{"compound": "monoclinic Cd₄SbPI₂", "space_group": "Pc", "method": "r2SCAN+rVV10", "ρ [g/cm³]": 5.19, "energy above the lowest-energy combination of other phases [meV/atom]": 32, "atomization energy per atom [eV/atom]": 2.13}
{"compound": "fibrous red elemental phosphorus", "space_group": "P1̄", "system": "neutral vacancy (Va_P), P-rich chemical potentials, position 2i, (x, y, z) = (0.04, 0.95, 0.42)", "method": "r2SCAN+rVV10", "ΔEf [eV]": 1.37}
{"compound": "orthorhombic PtPdNiAl", "space_group": "Pmmm", "method": "LDA", "magnetization M [μ_B/atom]": 0.05}
{"compound": "Tl5Te2Cl", "space_group": "I4/mcm", "method": "r2SCAN+rVV10", "remark": "has imaginary modes", "wavenumber of the most imaginary phonon mode [cm⁻¹]": -20}
{"compound": "trigonal RbGaSnF₆", "space_group": "P3", "method": "r2SCAN", "hole effective mass mh* in the (001) plane [m0]": 1.8, "hole eff. mass (c direction) [m0]": 13}
{"compound": "tetragonal YMnRuGe₂", "space_group": "I4̄m2", "method": "r2SCAN", "d ln M/d ln V": 0.86, "bulk modulus under hydrostatic loading [GPa]": 126}
{"compound": "LaNi8P5", "space_group": "Pmmn", "method": "r2SCAN", "P 3p orbital occupancy per atom": 3.8, "mean energy of the filled phosphorus 3p states measured from the Fermi level [eV]": -5.49}
{"compound": "thortveitite-type scandium digermanate", "system": "neutral vacant O site (Va_O), Wyckoff 2c, x = 0, y = 0, z = 0.5, oxygen-rich", "method": "r2SCAN", "unrelaxed E_form [eV]": 4.59, "Δμ_tot [Bohr magnetons]": 0.0}